First-principles data

When La3NiGa [C2/m] is calculated with r2SCAN, the field gradient Vzz (Ni) is 4.16 ×10²¹ V/m², the field gradient's asymmetry (Ni) is 0.82, the quadrupole coupling size (Ni) is 16.3 MHz, the highest NQR line (Ni) is 9.02 MHz, the field gradient Vzz (Ga) is 2.94 ×10²¹ V/m² and the field gradient's asymmetry (Ga) is 0.34.

We ran r2SCAN on sodium yttrium bismuth oxide (Na4Y3BiO8) [No. 166] and found that its field gradient Vzz (Y) is 6.30 ×10²¹ V/m², its field gradient's asymmetry (Y) is 0.40, its field gradient Vzz (Bi) is 6.46 ×10²¹ V/m², its field gradient's asymmetry (Bi) is 0.00, its quadrupole coupling size (Bi) is 65.9 MHz and its highest NQR line (Bi) is 11.0 MHz.

When magnesium hafnium fluoride (MgHfF6) [No. 225] is calculated with r2SCAN, the field gradient Vzz (Mg) is 0.00 ×10²¹ V/m², the field gradient Vzz (Hf) is 0.00 ×10²¹ V/m², the field gradient Vzz (F) is 6.02 ×10²¹ V/m² and the field gradient's asymmetry (F) is 0.00.

When O1 Pd1 Pu1 Te2 [No. 129] is calculated with r2SCAN, the field gradient Vzz (O) is -0.24 ×10²¹ V/m², the field gradient's asymmetry (O) is 0.70, the quadrupole coupling size (O) is 0.146 MHz and the highest NQR line (O) is 0.041 MHz.

When FrLaHgTe3 [Cmcm] is calculated with r2SCAN+rVV10, the field gradient Vzz (Fr) is 5.89 ×10²¹ V/m², the field gradient Vzz (La) is 4.16 ×10²¹ V/m², the quadrupole coupling size (La) is 20.7 MHz and the highest NQR line (La) is 4.42 MHz.

When potassium stannate trihydrate (K2Sn(OH)6) [No. 148] is calculated with r2SCAN, the field gradient Vzz (O) is 10.7 ×10²¹ V/m², the field gradient's asymmetry (O) is 0.83, the quadrupole coupling size (O) is 6.65 MHz, the highest NQR line (O) is 1.81 MHz, the field gradient Vzz (H) is 3.64 ×10²¹ V/m² and the field gradient's asymmetry (H) is 0.04.

We ran r2SCAN on the Sc-Zr-Ti-In compound ScZrTiIn [No. 129] and found that its field gradient Vzz (Sc) is -1.49 ×10²¹ V/m², its field gradient's asymmetry (Sc) is 0.07, its quadrupole coupling size (Sc) is 7.93 MHz, its highest NQR line (Sc) is 1.70 MHz, its field gradient Vzz (Zr) is -2.37 ×10²¹ V/m² and its field gradient's asymmetry (Zr) is 0.20.

When chromium iron germanide (CrFe14Ge) [No. 65] is calculated with r2SCAN, the field gradient Vzz (Cr) is -1.27 ×10²¹ V/m², the field gradient's asymmetry (Cr) is 0.22, the quadrupole coupling size (Cr) is 4.59 MHz, the highest NQR line (Cr) is 2.32 MHz, the field gradient Vzz (Ge) is 1.25 ×10²¹ V/m² and the field gradient's asymmetry (Ge) is 0.46.